Calculated properties

formula	space group	system	functional	remark	result	observed
MgIr$_{2}$Ge (magnesium iridium germanide)	Cmcm	-	r2SCAN	-	interband imaginary permittivity ε″ at 0.5 eV 78; interband imaginary permittivity ε″ at 0.75 eV 31; interband imaginary permittivity ε″ at 1 eV 19; interband imaginary permittivity ε″ at 1.25 eV 12; interband imaginary permittivity ε″ at 1.5 eV 17; interband imaginary permittivity ε″ at 2 eV 16	-
RbAs$_{2}$Se$_{4}$	P$\bar{1}$	-	r2SCAN + SOC	-	SOC-induced valence-band spin splitting 0.00 meV; valence-band spin-splitting constant 0.00 eV Å; CB spin splitting 0.00 meV; SOC-induced spin-splitting parameter α (conduction band) 0.00 eV Å	-
CsNiFeF$_{6}$ (cesium nickel iron fluoride)	Imma	-	r2SCAN+U	-	G-modulus 33 GPa; E 84 GPa	-
Nb2Ni3Si	P21/m	-	r2SCAN	-	magnetic moment per atom 0.00 μB/atom	-
TiCrGe (titanium chromium germanide)	P4/nmm	-	r2SCAN	-	magnetic moment per atom 0.00 μB/atom	-
hafnium(III) nitride	P6$_{3}$/mmc	-	r2SCAN	-	D$_{calc}$ 13.75 g cm⁻³; crystal binding energy relative to isolated atoms 7.49 eV atom⁻¹; electronic density of states at the Fermi level N(E$_{F}$) 0.099 per eV per atom	HfN (Fm-3m): density 14 g/cm³; HfN (cubic, Fm-3m): cohesive energy 7.57 eV per atom (atomization energy from thermochemical data at 298 K)
Zr$_{3}$Mn$_{3}$N (zirconium manganese nitride)	Fd$\bar{3}$m	-	r2SCAN	-	G-modulus 90 GPa; E 214 GPa	-
SnSi4Ge2C	Cm	-1.5% biaxial strain in the (001) plane	LDA	-	average in-plane stress (σ$_{xx}$ + σ$_{yy}$)/2 (tensile > 0) -2.318 GPa	-
amorphous As$_{27}$Te$_{49}$Se$_{24}$	-	-	r2SCAN+rVV10	a learned potential made the glass	material density 5.174 g cm⁻³; E 17.179 GPa; average atomic coordination 2.360; average nearest-neighbor bond length 2.619 Å; energy of formation ΔE$_{f}$ 0.070 eV atom⁻¹	-
Y$_{2}$AgS (yttrium silver sulfide)	Cmcm	-	r2SCAN	-	enthalpy of formation -1.29 eV atom⁻¹	-
β-PrZnPO	R$\bar{3}$m	mobile holes (h⁺)	r2SCAN + SOC	-	Seebeck coefficient S at T = 600 K and doping concentration 1e+18 cm⁻³ 600 μV K⁻¹; Seebeck coefficient S at T = 600 K and doping concentration 1e+19 cm⁻³ 403 μV K⁻¹; Seebeck coefficient S at T = 600 K and doping concentration 1e+20 cm⁻³ 210 μV K⁻¹; Seebeck coefficient S at T = 600 K and doping concentration 1e+21 cm⁻³ 45 μV K⁻¹	-
BaNi$_{5}$Si$_{3}$ (barium nickel silicide)	Cmcm	-	r2SCAN	-	interband imaginary permittivity ε″ at 3 eV 8.2; interband imaginary permittivity ε″ at 5 eV 6.3	-
CsNaB$_{2}$Br$_{8}$	P$\bar{3}$	-	r2SCAN+rVV10	-	Na quadrupolar coupling constant C$_{Q}$ (absolute value) 0.148 MHz; frequency of the uppermost Na NQR line 0.074 MHz; principal EFG component V$_{zz}$ at the B site -0.125 ×10²¹ V/m²; B quadrupolar asymmetry parameter η$_{Q}$ 0.00; B quadrupolar coupling constant C$_{Q}$ (absolute value) 0.123 MHz; frequency of the uppermost B NQR line 0.062 MHz	-
CaV2O5	Pmmn	-	r2SCAN+U+rVV10	-	largest local moment 0.71 Bohr magnetons; μ$_{0M}$ 0.00 T; energetic preference for ferromagnetism over the lowest-lying alternative ordering -16 meV per magnetic atom	-
AlBN$_{2}$	P$\bar{4}$m2	-3% uniaxial deformation along [100]	rVV10	-	E$_{strain}$ 12.90 meV atom⁻¹; uniaxial normal stress (compression negative) -16.78 GPa	-
BaAg$_{8}$S$_{5}$ (barium silver sulfide)	P2$_{1}$/m	-	r2SCAN+rVV10	-	magnetic moment per atom 0.00 μB/atom	-
intermetallic Ta$_{3}$Nb$_{4}$Zn	P4/mmm	-	r2SCAN	-	interband imaginary permittivity ε″ at 3 eV 16; interband imaginary permittivity ε″ at 5 eV 15	-
(NH$_{4}$)$_{3}$Al$_{2}$(PO$_{4}$)$_{3}$	C2/c	-	r2SCAN	-	avg. Bader vol. (N) 15.5 Å3; avg. Bader vol. (H) 2.6 Å3; avg. Bader vol. (Al) 3.4 Å3; avg. Bader vol. (P) 2.7 Å3; avg. Bader vol. (O) 15.7 Å3	-
film of Bi$_{2}$O$_{2}$Te(103) on Ca$_{2}$AsI(0001)	-	-	r2SCAN+rVV10	-	separation work 0.204 J m-2; shortest interatomic distance across the interface 3.32 Å; interfacial dipole 0.300 eV	-
Pd$_{3}$InP (palladium indium phosphide)	P1	-	HSE06	-	calculated electronic band gap 0.00 eV	-
AgP$_{15}$ (silver phosphide)	P$\bar{1}$	Si substituting for P, 2i site, fractional coordinates 0.37, 0.55, 0.63, growth regime where this defect forms most readily	r2SCAN+rVV10 with HSE06 band edges	-	formation energy ΔE$_{f}$ with the Fermi level at the center of the bandgap 0.95 eV	-
amorphous Al$_{40}$O$_{60}$	-	H in an interstitial position, site-averaged, E$_{F}$ at the VBM, chemical potential referenced to molecular H$_{2}$	r2SCAN	the same calculation in HSE06 failed its lab check; a learned potential made the glass	formation energy for q = +1 -2.17 eV; formation energy for q = 0 2.27 eV; formation energy for q = -1 3.72 eV	-
film of YZn(111) on NdSe(100)	-	-	r2SCAN+rVV10	-	separation work 1.46 J m-2; shortest interatomic distance across the interface 2.62 Å; CPD 1.22 eV	-
hexagonal lanthanum sesquioxide	-	O-site vacancy	HSE06	another spin is within 0.1 eV	μ$_{spin}$(q = -2) 2 Bohr magnetons	-